First-principles data

r2SCAN run on C15 LaPt₂ finished: cell volume = 478.8 Å³, number of atoms in the cell = 24
r2SCAN+D3(BJ)-ATM run on LiNbO3-type ZnTiO₃ (R3c) finished: unit cell volume (hexagonal axes) = 305.6 Å³, number of atoms in the cell = 30, volume per atom = 10.19 Å³
optB86b-vdW run on ZnAl₇ (P4/mmm) finished: volume of the unit cell = 130.2 Å³, number of formula units Z = 1, volume per atom = 16.28 Å³
PET-OMAD-S (machine-learned potential) run on SiSnO₄ (P2₁/c) finished: unit-cell volume = 117.9 Å³, number of atoms in the cell = 12